Simulation summary

r2SCAN meta-GGA predicts that a neutral vacant Al site (Va_{Al}) in ordered In₀.₂₅Al₀.₇₅N (Cm, monoclinic) (under Al-rich growth conditions, 2a site at x = 0.75, y = 0, z = 0.09) has an unrelaxed E_form of 10.26 eV and a Δμ_tot of 3 μ_B.
r2SCANh gives Zn₂ScSbO₆ (R3, rhombohedral) a V/N of 11.0 Å³/atom.
mBEEF gives Ca₃Mg₄La (P4/mmm, tetragonal) an average DOS within approximately ±0.4 eV of the Fermi level of 0.882 states/eV per atom.
r2SCAN meta-GGA gives Y₄Ir₇Si₆ (Im3̄m, cubic) an Y 4d contribution to N(E_F) in states per eV per Y atom of 0.47, an Ir 5d contribution to N(E_F) in states per eV per Ir atom of 0.29 and a Si 3p contribution to N(E_F) in states per eV per Si atom of 0.23.